When rhombohedral intermetallic MgCuAu4Al2 in R-3m, no. 166 is calculated with r2SCAN, the wavelength (dip in reflectance) is 680 nm and the reflectance (dip in reflectance) is 66 %.
When rhombohedral ordered YTe0.5Se0.375S0.125 in R-3m, no. 166 is calculated with r2SCAN+rVV10, the wavelength (dip in reflectance) is 400 nm and the reflectance (dip in reflectance) is 18 %.
We ran r2SCAN on monoclinic intermetallic Mg2Cu4Au3 in C2/m, no. 12 and found that its wavelength (dip in reflectance) is 410 nm and its reflectance (dip in reflectance) is 45 %.
We ran r2SCAN on hexagonal intermetallic Ti3Ru2Sn3 in P-62m, no. 189 and found that its wavelength (dip in reflectance) is 450 nm and its reflectance (dip in reflectance) is 54 %.
When hexagonal neodymium rhenium carbide (Nd12Re5C15) in P-62m, no. 189 is calculated with r2SCAN, the wavelength (dip in reflectance) is 580 nm and the reflectance (dip in reflectance) is 41 %.
We ran r2SCAN on ScMgB in R-3m and found that its wavelength (dip in reflectance) is 730 nm and its reflectance (dip in reflectance) is 57 %.
When tetragonal AgGeTeSe in P4mm, no. 99 is calculated with r2SCAN+rVV10, the wavelength (dip in reflectance) is 670 nm and the reflectance (dip in reflectance) is 26 %.
We ran r2SCAN on trigonal intermetallic CoRhIr in P3m1, no. 156 and found that its wavelength (dip in reflectance) is 390 nm and its reflectance (dip in reflectance) is 68 %.
We ran r2SCAN on tetragonal intermetallic Ca2Pd3PtSn4 in P-4m2, no. 115 and found that its wavelength (dip in reflectance) is 400 nm and its reflectance (dip in reflectance) is 30 %.
We ran r2SCAN on hexagonal titanium manganese boride (TiMnB) in P-62m, no. 189 and found that its wavelength (dip in reflectance) is 530 nm and its reflectance (dip in reflectance) is 46 %.
We ran r2SCAN on tetragonal hafnium nickel boride (HfNi4B4) in P42/nmc, no. 137 and found that its wavelength (dip in reflectance) is 720 nm and its reflectance (dip in reflectance) is 50 %.
We ran r2SCAN on MgNi5Ga4 in P4/mmm and found that its wavelength (dip in reflectance) is 610 nm and its reflectance (dip in reflectance) is 41 %.
When GdMgPt in P-62m is calculated with r2SCAN, the wavelength (dip in reflectance) is 670 nm and the reflectance (dip in reflectance) is 55 %.
We ran r2SCAN on Mg3RhAu2Ga3 in P-62m and found that its wavelength (dip in reflectance) is 480 nm and its reflectance (dip in reflectance) is 48 %.
We ran r2SCAN on hexagonal zirconium zinc aluminum nitride (Zr4ZnAlN2) in P-6m2, no. 187 and found that its wavelength (dip in reflectance) is 600 nm and its reflectance (dip in reflectance) is 49 %.
When cubic calcium gold antimonide (CaAu2Sb) in Fm-3m, no. 225 is calculated with r2SCAN, the wavelength (dip in reflectance) is 480 nm and the reflectance (dip in reflectance) is 49 %.